formula & space group & system & theory & result \\
\hline
Co2Ag2Ir3 & Cm & -1.6% biaxial strain in the (001) plane & PBEsol+DMFT & electronic heat capacity coefficient 46.340 mJ/(mol K²) \\
Y2AuAl2 & P4/mbm & - & r2SCAN & E above hull 85 meV atom⁻¹; cohesive energy per atom 4.42 eV/atom; N(EF) 0.66 per eV per atom; band value of the electronic specific heat coefficient 7.80 mJ/(mol K²); crystallographic density Dx 6.46 g/cm^3; ΔHf (incl. SOC) -0.664 eV/atom \\